| Compound | Space group | Functional | Result |
|---|---|---|---|
| orthorhombic Li3BrI2 | Imm2 | r²SCAN | unit cell volume (Z = 2) 358.0 Å³; volume per atom 29.83 Å³ |
| monoclinic Rb3BAs2 | C2/c | GGA-PBEsol | unit cell volume (Z = 4) 805.3 Å³ |
| rhombohedral lead antimonide PbSb | R3m | r2SCAN+rVV10 | unit cell volume (hexagonal axes, 12 atoms) 430.8 Å³ |
| trigonal Cr2S3Se | P3m1 | rev-vdW-DF2 | unit cell volume (6 atoms) 101.0 Å³ |